DFT results

A Se dopant on an As site in barium silver arsenide (BaAgAs) (space group P63/mmc) was studied in r2SCAN+rVV10 with HSE06 band edges, where its E(0/+1) - E_VBM equals 0.69 eV and its E_CBM - E(0/+1) equals 0.00 eV.